Calculated properties

Compound	Space group	Functional	Result
tetragonal La2NiRh4Sn3	P-4m2, tetragonal	r2SCAN	shortest Ni–Rh distance 2.60 angstrom; shortest Rh–Sn distance 2.60 angstrom; shortest La–Rh distance 3.31 angstrom
orthorhombic dicobalt germanide	Pnma, orthorhombic	r2SCAN	shortest Co–Ge distance 2.33 angstrom
orthorhombic NbNi2B2	Cmc2_1, orthorhombic	r2SCAN	NN B–B separation 1.80 angstrom; shortest Ni–B distance 2.04 angstrom; shortest Nb–B distance 2.48 angstrom
tetragonal Ti2NbAuN	P4/mmm, tetragonal	r2SCAN	shortest Ti–N distance 2.06 angstrom; shortest Nb–N distance 2.12 angstrom; shortest Nb–Au distance 2.92 angstrom